Simulation summary

tetragonal KNa8Ag4 (space group No. 139) / r2SCAN / heat of formation 0.02 eV atom⁻¹
trigonal Sc3AgGa2 (space group No. 164) / r2SCAN / heat of formation -0.54 eV atom⁻¹
CuNi3O6 (space group Cmmm) / r2SCAN / heat of formation -0.94 eV atom⁻¹
orthorhombic Ca2FeRu3Si2P2 (space group No. 45) / PET-OMat-S (machine-learned potential) / heat of formation -0.79 eV atom⁻¹
rhombohedral Pu3PN3 (space group No. 148) / r2SCAN / heat of formation -1.40 eV atom⁻¹
triclinic Mg2ZnCdO4 (space group No. 2) / r2SCAN / heat of formation -2.16 eV atom⁻¹
NaTmSe2 (space group R-3m) / r2SCAN / heat of formation -1.88 eV atom⁻¹
monoclinic Ca2YbTaO6 (space group No. 7) / r2SCAN / heat of formation -3.34 eV atom⁻¹
rhombohedral Fe2Co4Pd (space group No. 160) / PBEsol / heat of formation 0.11 eV atom⁻¹
cubic TiMo2Cu (space group No. 216) / LDA / heat of formation 0.05 eV atom⁻¹
tetragonal ZnIn2Ga8 (space group No. 123) / r2SCAN / heat of formation 0.10 eV atom⁻¹
rhombohedral PbRe2O6 (space group No. 166) / r2SCAN+rVV10 / heat of formation -1.66 eV atom⁻¹
rhombohedral CsCrTe2 (space group No. 160) / PBEsol / heat of formation -0.49 eV atom⁻¹
rhombohedral ScTiP2 (space group No. 166) / PBEsol / heat of formation -1.38 eV atom⁻¹
tetragonal La3Bi2Ga3O12 (space group No. 142) / r2SCAN / heat of formation -2.43 eV atom⁻¹
monoclinic Bi3ScS3Te3 (space group No. 6) / r2SCAN+D3(BJ) / heat of formation -0.77 eV atom⁻¹
LuHBr2 (space group P63/mmc) / r2SCAN+rVV10 / heat of formation -1.83 eV atom⁻¹
Sc5MgAg6 (space group Immm) / r2SCAN / heat of formation -0.26 eV atom⁻¹
triclinic Pb15Zr16WO48 (space group No. 1) / r2SCAN / heat of formation -2.66 eV atom⁻¹
trigonal Ta2W2S7Te (space group No. 156) / rev-vdW-DF2 / heat of formation -0.94 eV atom⁻¹
ScPtGa (space group Pnma) / r2SCAN / heat of formation -1.15 eV atom⁻¹
orthorhombic TaNbRuPt (space group No. 47) / r2SCAN / heat of formation -0.49 eV atom⁻¹
hexagonal Al2O3 (space group No. 194) / HSE06 / heat of formation -3.05 eV atom⁻¹ [experiment: Al2O3 (α, R-3c): formation enthalpy -3.473 eV/atom (298.16 K)]
cubic Mg26PdSe27 (space group No. 225) / B3LYP / heat of formation -1.40 eV atom⁻¹